DFT results

Calculations on In segregated at the SiO2/Si(001) interface on the Si site, abrupt interface model (1.69·10¹⁴ at./cm²) with r2SCAN (remark: energies inside the insulator are largely the cost of charging the slab; an idealized interface; this method failed its lab check) yield an energy change on moving the impurity from the main interface site to a substitutional site in the silicon interior of 0.10 eV, an energy at the substitutional site in the sixth Si atomic layer relative to the main interface site of 0.04 eV, a site energy when replacing a host atom in the third silicon atomic layer, with the main interface site taken as zero of 0.00 eV, an E(Si site, 2nd atomic layer of Si) − E(main interface site) of 0.11 eV, an E(Si site, 1st atomic layer of Si) − E(main interface site) of 0.97 eV and an E(Si site, bulk SiO2) − E(main interface site) of 5.44 eV.
Calculations on TiAuZn2 in Fm-3m, cubic with HSEsol+SOC yield a N(E) within ~0.2 eV of E_F of 0.554 states/eV per atom and an average band velocity magnitude at E_F of 3.730 10⁵ m/s.
With G0W0+BSE, we obtain for C8H26Al2N4 in P-1, triclinic a binding energy of the lowest Q = 0 exciton of 1.178 eV, an optical gap (lowest bright exciton) of 5.378 eV and an index of refraction n at a wavelength of 589 nm accounting for electron-hole attraction of 1.650.
With r2SCAN, we obtain for Li2CaHfF8 in I-4, tetragonal (for T = 300 K) a cubic anharmonicity of the forces at classical thermal amplitudes as a percentage of the harmonic term of 18, a percent 4-phonon contribution to τ⁻¹ of heat-carrying phonons of 7 and an off-diagonal contribution to lattice thermal conductivity in percent of 12.
Calculations on Ta7Ni in Im-3m, cubic with PBEsol yield a lattice parameter along the a axis of 6.446 Å, a ρ of 16.43 g/cm^3 and a mean nearest-neighbour distance of 2.791 Å.
With r2SCAN, we obtain for CdThV2O8 in I-4m2, tetragonal an energy above hull (E_hull) of 0.0 meV per atom, an energy of cohesion of 6.07 eV atom⁻¹, a ρ of 5.68 g/cm^3 and a formation enthalpy with spin-orbit coupling of -2.809 eV atom⁻¹.
With HSE06, we obtain for the (102) surface of BiAuOTe in P4/nmm, tetragonal (top layer AuO, then Te, from the bulk band edges) a surface electron affinity (EA) of 4.21 eV.
With r²SCAN with the coupling to phonons, we obtain for TiMo2B2 in P4/mbm, tetragonal a Sommerfeld coefficient γ (r2SCAN, SOC-corrected where applicable) of 2.96 mJ/(mol K²).
With HSE06, we obtain for BaScAu2Ga2 in P-3m1 an elastic stiffness constant C33 of 106.1 GPa, an elastic stiffness constant C44 of 18.88 GPa, a ν_VRH of 0.299, a longitudinal wave speed c_L in a polycrystal of 3.602 km s⁻¹, a transverse sound velocity v_t of the polycrystalline aggregate of 1.930 km s⁻¹ and a Debye temperature (elastic) of 224.6 K.
Calculations on thallium(I) oxide (0001) [R-3m] on cadmium diarsenide (100) [I4122] with r²SCAN+rVV10 with HSE06 band edges yield a VBO (Tl2O − CdAs2) of -0.903 eV and a CBO (Tl2O − CdAs2) of -0.849 eV.
With r²SCAN+U, we obtain for CuIr2O6 in P321 a ρλ along the worst axis of 42.0 ×10⁻¹⁶ Ω m² and a spin polarization of the current of -24 %.
Calculations on NbRuMo6 in P4/mmm with MS-B86bl yield a reflectance at 589 nm of 64.39 %, an optical constant n at 589 nm of 3.979, an imaginary refractive index (589 nm) of 4.461, an optical constant n at 193 nm of 0.913 and an imaginary refractive index (193 nm) of 3.255.
With r²SCAN+rVV10, we obtain for Be3Bi2P4 in C2/m a ρ of 5.24 g/cm^3, an energy relative to the most stable decomposition products of 97 meV per atom and an energy of cohesion of 3.63 eV atom⁻¹.
With r²SCAN with spin–orbit coupling, we obtain for C18H20Li2O12 in P-1 a spin-orbit-induced spin splitting in the valence band of 0.00 meV, a spin-splitting coefficient α_VB of 0.00 eV Å, a magnitude of the conduction-band spin splitting of 0.00 meV and a conduction-band spin-splitting coefficient α of 0.00 eV Å.
With r²SCAN+U, we obtain for LaNiPuO6 in P-31c, trigonal a La-site V_zz of -11.1 ×10²¹ V/m², a La-site field-gradient asymmetry parameter of 0.00, a magnitude of the La quadrupole coupling constant of 55.5 MHz, a highest zero-field quadrupole resonance frequency of the La nuclei of 11.9 MHz, a Ni-site V_zz of -0.63 ×10²¹ V/m² and a Ni-site field-gradient asymmetry parameter of 0.00.
With HSE06, we obtain for AlGeS3 in R-3, rhombohedral a calculated band-gap energy of 2.69 eV.
Calculations on CaMgAl in Imma, orthorhombic with r2SCAN yield an average Bader volume per Ca atom of 16.3 Å³, an average Bader volume per Mg atom of 12.9 Å³ and an average Bader volume per Al atom of 43.7 Å³.
With r2SCAN, we obtain for ZrAg5 in Cmmm, orthorhombic a ρ of 9.586 g/cm^3, a mean nearest-neighbour distance of 2.882 Å, a lattice parameter along the a axis of 4.344 Å, a length of lattice vector b of 12.33 Å, a lattice parameter c of 4.078 Å and an average distance from the Ag site to its 12 nearest neighbors of 2.953 Å.
With HSE06, we obtain for Cs2PdCl6 in Fm-3m a calculated minimum direct energy gap of 2.50 eV and a calculated E_g^SOC of 2.46 eV.
With r²SCAN+rVV10, we obtain for BaBiAuSe3 in P21/m an E_form of -0.95 eV atom⁻¹.
Calculations on In3As2P in Cmc21, orthorhombic with PET-OMat-S+D3(BJ) (machine-learned potential) yield a longitudinal wave speed c_L in a polycrystal of 4.159 km s⁻¹, a transverse sound velocity v_t of the polycrystalline aggregate of 2.255 km s⁻¹ and a Debye temperature (elastic) of 248.1 K.
With r²SCAN+rVV10, we obtain for germanium dioxide (10-11) [P3121] on boron(11-20) [R-3m] a closest atomic contact across the interface of 1.42 Å.
With r2SCAN, we obtain for Sr3MoO6 in C2/m, monoclinic a shear modulus of 34.2 GPa, a Young's modulus of elasticity of 93.3 GPa, a Poisson's coefficient ν of 0.36, a ρ of 5.10 g/cm^3, a bulk modulus (K) of 111 GPa and a universal anisotropy index A^U of 6.7.
Calculations on LuPtSn in P-62m, hexagonal with r2SCAN yield an unscreened Drude ħω_p of 3.26 eV, a lowest unscreened intraband plasma energy over electric-field directions of 2.52 eV, a first (lowest) plasmon energy of 14.88 eV, a solar energy absorption of an opaque layer of 49 %, a visible light transmission (VLT) through a 10 nm film of 24 % and a width of the hyperbolic region of 0.00 eV.
With r2SCAN, we obtain for Hf6NiTe2 in P-62m a reflectivity for light of wavelength 450 nm of 46 %, a reflectivity for light of wavelength 550 nm of 48 %, a reflectivity for light of wavelength 633 nm of 53 % and a reflectivity for light of wavelength 650 nm of 56 %.
Calculations on MgPdPt2O6 in Cmmm, orthorhombic with r2SCAN yield a √⟨u_a²⟩ of Pt at 298 K of 0.048 Å, a b-axis RMS displacement of Pt at 298 K of 0.052 Å, a 298 K rms displacement ⟨u_c²⟩^(1/2) of platinum atoms of 0.049 Å, a √⟨u_a²⟩ of O at 298 K of 0.067 Å, a b-axis RMS displacement of O at 298 K of 0.067 Å and a 298 K rms displacement ⟨u_c²⟩^(1/2) of oxygen atoms of 0.069 Å.
Calculations on AgNiScF6 in P-31c, trigonal with r²SCAN+U yield a Sc-site V_zz of 2.11 ×10²¹ V/m², a Sc-site field-gradient asymmetry parameter of 0.00, a magnitude of the Sc quadrupole coupling constant of 11.2 MHz, a highest zero-field quadrupole resonance frequency of the Sc nuclei of 2.41 MHz, a F-site V_zz of -5.03 ×10²¹ V/m² and a F-site field-gradient asymmetry parameter of 0.73.
With r²SCAN shifted to the HSE06 gap, we obtain for Li2PuSe3 in C2/m, monoclinic a zero-frequency electronic refractive index of 2.83, an optical dielectric constant of 8.01, an optical constant n at 589 nm of 2.93, a Δn(λ → ∞) of 0.340, an optical birefringence at 589 nm of 0.248 and a photon energy hν at the 1 per micron onset of direct absorption of 1.37 eV.
With r²SCAN+rVV10, we obtain for K3Bi2ScSe6 in C2/m, monoclinic an electron effective mass of 0.51 m_0.
With r2SCAN, we obtain for Y3Pd2 in R-3, rhombohedral a reflectivity for light of wavelength 450 nm of 46 %, a reflectivity for light of wavelength 550 nm of 55 %, a reflectivity for light of wavelength 633 nm of 57 % and a reflectivity for light of wavelength 650 nm of 57 %.
With r2SCAN, we obtain for CaNbF7 in P21/m, monoclinic an energy above hull (E_hull) of 0.0 meV per atom, an energy of cohesion of 5.31 eV atom⁻¹ and a ρ of 4.07 g/cm^3.
With TASK, we obtain for ordered HgSe0.5S0.5 in C2/m, monoclinic a hole effective mass (harmonic mean over directions) of 0.458 m_0.